Simulation summary

PET-OMat-S (machine-learned potential) gives Al3In3NP5 (space group P3m1, #156) a Hill shear modulus of 39.04 GPa, a VRH-averaged elastic modulus E of 99.98 GPa, an elastic tensor component C11 of 133.3 GPa, an elastic tensor component C12 of 48.71 GPa, an elastic tensor component C13 of 41.51 GPa and an elastic tensor component C33 of 153.3 GPa.
MACE-MPA-0+D3(BJ) (machine-learned potential) predicts that Bi2Cu2O2SSe (space group P4mm, #99) has a Hill shear modulus of 34.15 GPa, a VRH-averaged elastic modulus E of 91.16 GPa, an elastic tensor component C11 of 156.0 GPa, an elastic tensor component C12 of 75.96 GPa, an elastic tensor component C13 of 67.69 GPa and an elastic tensor component C33 of 109.3 GPa.
PET-OMAD-S (machine-learned potential) predicts that PtTi4Zn (space group Cmmm, #65) has a Hill shear modulus of 55.92 GPa, a VRH-averaged elastic modulus E of 147.4 GPa, a Poisson's ratio ν_H in the Hill approximation of 0.318, a longitudinal wave velocity of the polycrystalline aggregate of 5.113 km s⁻¹, a speed of sound (shear waves, polycrystal) of 2.641 km s⁻¹ and a Debye temperature from elastic constants of 352.3 K.
MACE-MPA-0 (machine-learned potential) predicts that AsBaO6Os (space group P312, #149) (remark: not the ground state) has a Hill shear modulus of 37.01 GPa, a VRH-averaged elastic modulus E of 97.04 GPa, an elastic tensor component C11 of 176.0 GPa, an elastic tensor component C12 of 77.97 GPa, an elastic tensor component C13 of 44.73 GPa and an elastic tensor component C33 of 113.6 GPa.
GGA-PBEsol gives Cu2TlGaSe4 (space group I-4) a Hill shear modulus of 23.47 GPa, a VRH-averaged elastic modulus E of 62.61 GPa, a highest Gamma-point phonon wavenumber of the calculated cell of 226.3 cm-1, a CuGaSe2–CuTlSe2 mixing energy (I-42d endmembers as reference) of 8.058 meV/atom, a Poisson's ratio ν_H in the Hill approximation of 0.334 and a longitudinal wave velocity of the polycrystalline aggregate of 3.836 km s⁻¹.
PET-OMAD-S (machine-learned potential) gives chalcopyrite silver gallium telluride a Hill shear modulus of 17.34 GPa, a VRH-averaged elastic modulus E of 46.22 GPa, an elastic tensor component C11 of 61.88 GPa, an elastic tensor component C12 of 39.33 GPa, an elastic tensor component C13 of 38.42 GPa and an elastic tensor component C33 of 57.93 GPa.
PET-MAD-S 1.6 (machine-learned potential) predicts that HgZn2SSe2 (space group Cm) has a Hill shear modulus of 24.36 GPa, a VRH-averaged elastic modulus E of 64.29 GPa, a Poisson's ratio ν_H in the Hill approximation of 0.319, a longitudinal wave velocity of the polycrystalline aggregate of 3.879 km s⁻¹, a speed of sound (shear waves, polycrystal) of 1.998 km s⁻¹ and a Debye temperature from elastic constants of 232.1 K.
PET-MAD-S 1.6 (machine-learned potential) gives Al3CuRh2 (space group P3m1, #156) a Hill shear modulus of 69.38 GPa, a VRH-averaged elastic modulus E of 177.6 GPa, an elastic tensor component C11 of 213.8 GPa, an elastic tensor component C12 of 77.41 GPa, an elastic tensor component C13 of 88.34 GPa and an elastic tensor component C33 of 291.3 GPa.
GGA-PBEsol gives Cs2PbH4 (space group I4/mmm) a Hill shear modulus of 9.44 GPa, a VRH-averaged elastic modulus E of 23.82 GPa, an elastic tensor component C11 of 39.17 GPa, an elastic tensor component C12 of 11.46 GPa, an elastic tensor component C13 of 5.50 GPa and an elastic tensor component C33 of 29.21 GPa.
PET-OMat-S (machine-learned potential) gives Al3Pd2Pt (space group P4/mmm, #123) a Hill shear modulus of 47.20 GPa, a VRH-averaged elastic modulus E of 128.7 GPa, an elastic tensor component C11 of 186.0 GPa, an elastic tensor component C12 of 146.0 GPa, an elastic tensor component C13 of 140.4 GPa and an elastic tensor component C33 of 192.0 GPa.
PET-OMat-S (machine-learned potential) gives HfYZr2 (space group P4/mmm, #123) a Hill shear modulus of 29.87 GPa, a VRH-averaged elastic modulus E of 78.33 GPa, an elastic tensor component C11 of 100.2 GPa, an elastic tensor component C12 of 53.88 GPa, an elastic tensor component C13 of 54.58 GPa and an elastic tensor component C33 of 96.25 GPa.
GGA-PBEsol predicts that FrPo2Y (space group P6_3/mmc, #194) has a Hill shear modulus of 14.60 GPa, a VRH-averaged elastic modulus E of 36.97 GPa, an elastic tensor component C11 of 40.86 GPa and an elastic tensor component C12 of 16.79 GPa.
PET-OMat-S (machine-learned potential) predicts that MoNiV2 (space group P4/mmm, #123) has a Hill shear modulus of 73.84 GPa, a VRH-averaged elastic modulus E of 196.9 GPa, an elastic tensor component C11 of 302.2 GPa, an elastic tensor component C12 of 127.5 GPa, an elastic tensor component C13 of 161.9 GPa and an elastic tensor component C33 of 264.2 GPa.
PET-OMAD-S (machine-learned potential) predicts that AuInSb2 (space group Cmmm, #65) has a Hill shear modulus of 9.69 GPa, a VRH-averaged elastic modulus E of 27.32 GPa, a Poisson's ratio ν_H in the Hill approximation of 0.410, a longitudinal wave velocity of the polycrystalline aggregate of 2.662 km s⁻¹, a speed of sound (shear waves, polycrystal) of 1.039 km s⁻¹ and a Debye temperature from elastic constants of 118.8 K.
SevenNet-0 (machine-learned potential) gives lead orthogermanate (space group P2_1/c, #14) a Hill shear modulus of 11.64 GPa, a VRH-averaged elastic modulus E of 31.06 GPa, a Poisson's ratio ν_H in the Hill approximation of 0.334, a longitudinal wave velocity of the polycrystalline aggregate of 2.461 km s⁻¹, a speed of sound (shear waves, polycrystal) of 1.228 km s⁻¹ and a Debye temperature from elastic constants of 159.7 K.
PET-OMat-S (machine-learned potential) gives Zr2V3W (space group R-3m) a Hill shear modulus of 22.90 GPa, a VRH-averaged elastic modulus E of 65.03 GPa, an elastic tensor component C11 of 158.7 GPa, an elastic tensor component C12 of 110.1 GPa, an elastic tensor component C13 of 123.1 GPa and an elastic tensor component C33 of 206.3 GPa.
MACE-MPA-0 (machine-learned potential) gives HfO4W (space group I4_1md, #109) a Hill shear modulus of 73.53 GPa, a VRH-averaged elastic modulus E of 197.2 GPa, an elastic tensor component C11 of 355.2 GPa, an elastic tensor component C12 of 64.60 GPa, an elastic tensor component C13 of 169.9 GPa and an elastic tensor component C33 of 372.4 GPa.
r2SCAN meta-GGA gives germanium (space group P4_32_12, #96) a Hill shear modulus of 55.07 GPa, a VRH-averaged elastic modulus E of 128.1 GPa, an elastic tensor component C11 of 174.5 GPa, an elastic tensor component C12 of 20.48 GPa and an elastic tensor component C13 of 26.65 GPa. In the lab, Ge (Fd-3m) shows a shear modulus of 54.8 GPa and a Young's modulus of 131.7 GPa (298 K).
PET-OMat-S (machine-learned potential) predicts that AuInSnZr (space group Pmmm, #47) has a Hill shear modulus of 33.09 GPa, a VRH-averaged elastic modulus E of 88.51 GPa, a Poisson's ratio ν_H in the Hill approximation of 0.338, a longitudinal wave velocity of the polycrystalline aggregate of 3.644 km s⁻¹, a speed of sound (shear waves, polycrystal) of 1.804 km s⁻¹ and a Debye temperature from elastic constants of 217.5 K.
PET-OMat-S (machine-learned potential) gives LaTiAlGe2 (space group I-4m2) a Hill shear modulus of 43.33 GPa, a VRH-averaged elastic modulus E of 110.7 GPa, an elastic tensor component C11 of 133.0 GPa, an elastic tensor component C12 of 71.48 GPa, an elastic tensor component C13 of 55.84 GPa and an elastic tensor component C33 of 119.1 GPa.
SevenNet-0 (machine-learned potential) gives Al3Zn (space group I4/mmm, #139) a Hill shear modulus of 11.51 GPa, a VRH-averaged elastic modulus E of 32.63 GPa, an elastic tensor component C11 of 84.10 GPa, an elastic tensor component C12 of 60.06 GPa, an elastic tensor component C13 of 55.33 GPa and an elastic tensor component C33 of 85.26 GPa.